formula  space group  functional  cell volume (12 atoms) [Å³]
LaSc2N3  P63/mmc  r2SCAN  197.9